With r2SCAN, we obtain for triclinic Na3Mn2InS6 [P-1] a θ_CW of -137 K.

With r2SCAN, we obtain for MoCr4Pt [F-43m] (remark: The state that began with all its spins parallel has lost its moments, and lies 5.5 meV per spin above this order in r2SCAN, which is far less than parallel spins do in the model. So its spins don't follow the model, and none of these values can be relied on) a θ_CW of -573 K.

Calculations on monoclinic Rb2Cu2Si8O19 [P21/m] with r2SCAN+U yield a θ_CW of -40 K.

With r2SCAN+U, we obtain for trigonal Ba3MnTi2O8 [P-3m1] a θ_CW of 3.1 K.